We ran DFT (r2SCAN) on hexagonal CaPd4Ga6 (P-6m2) (remark: metallic, and in good metals electrons carry most of the heat) and found that its bulk over shear modulus is 4.04, its longitudinal sound speed is 4.34 km/s, its transverse sound speed is 1.87 km/s, its mean sound speed is 2.11 km/s, its Debye temperature is 245 K and its minimum lattice thermal conductivity is 0.68 W/(m K).
We ran DFT (r2SCAN) on BaSr3Zn (Pm-3m) (remark: metallic, and in good metals electrons carry most of the heat) and found that its bulk over shear modulus is 1.48, its longitudinal sound speed is 3.06 km/s, its transverse sound speed is 1.82 km/s, its mean sound speed is 2.02 km/s, its Debye temperature is 161 K and its minimum lattice thermal conductivity is 0.27 W/(m K).
We ran DFT (r2SCAN) on Al5C3N (P63/mmc) and found that its bulk over shear modulus is 1.45, its longitudinal sound speed is 10.6 km/s, its transverse sound speed is 6.36 km/s, its mean sound speed is 7.03 km/s, its Debye temperature is 939 K and its minimum lattice thermal conductivity is 2.6 W/(m K).
When triclinic C8H10ClN3O (P-1) is calculated with r²SCAN+rVV10, the bulk over shear modulus is 3.35, the longitudinal sound speed is 3.72 km/s, the transverse sound speed is 1.72 km/s, the mean sound speed is 1.94 km/s, the Debye temperature is 269 K and the minimum lattice thermal conductivity is 0.87 W/(m K).
When triclinic strontium diselenite (SrSe2O5) (P-1) is calculated with DFT (r2SCAN), the bulk over shear modulus is 1.68, the longitudinal sound speed is 3.73 km/s, the transverse sound speed is 2.15 km/s, the mean sound speed is 2.38 km/s, the Debye temperature is 281 K and the minimum lattice thermal conductivity is 0.70 W/(m K).
When CaLa2Au (Cmcm) is calculated with DFT (r2SCAN) (remark: metallic, and in good metals electrons carry most of the heat), the bulk over shear modulus is 2.33, the longitudinal sound speed is 2.73 km/s, the transverse sound speed is 1.43 km/s, the mean sound speed is 1.59 km/s, the Debye temperature is 148 K and the minimum lattice thermal conductivity is 0.30 W/(m K).
When orthorhombic HgIn4Te3 (Pmn21) is calculated with r²SCAN+rVV10 (remark: metallic, and in good metals electrons carry most of the heat), the bulk over shear modulus is 4.11, the longitudinal sound speed is 2.65 km/s, the transverse sound speed is 1.14 km/s, the mean sound speed is 1.28 km/s, the Debye temperature is 114 K and the minimum lattice thermal conductivity is 0.25 W/(m K).
We ran r²SCAN+U on LaFeIrO6 (P312) and found that its bulk over shear modulus is 2.87, its longitudinal sound speed is 5.54 km/s, its transverse sound speed is 2.70 km/s, its mean sound speed is 3.03 km/s, its Debye temperature is 380 K and its minimum lattice thermal conductivity is 1.1 W/(m K).